First-principles data

C12H12B2F4N4O (P21) / r²SCAN+rVV10 / energy offset between the first and second valence bands 0.00 eV
tetragonal Nb$_{2}$Co$_{2}$GaBi (I$\bar{4}$2d) / r²SCAN / energy offset between the first and second valence bands 0.00 eV
Zr3Pd4Bi2Sb2 (I-42m) / r²SCAN / energy offset between the first and second valence bands 0.00 eV
rhombohedral RbTl$_{2}$TmI$_{6}$ (R3) / r²SCAN+rVV10 / energy offset between the first and second valence bands 0.19 eV
trigonal TlSrInCl$_{6}$ (P$\bar{3}$1c) / r²SCAN+rVV10 / energy offset between the first and second valence bands 0.36 eV
monoclinic Na$_{2}$CdPtO$_{4}$ (P2/m) / r²SCAN / energy offset between the first and second valence bands 0.87 eV
Ca2CdN2 (I4/mmm) / r²SCAN / energy offset between the first and second valence bands 0.00 eV
orthorhombic Na$_{2}$MgZnBi$_{2}$ (Ibam) / r²SCAN+rVV10 / energy offset between the first and second valence bands 0.00 eV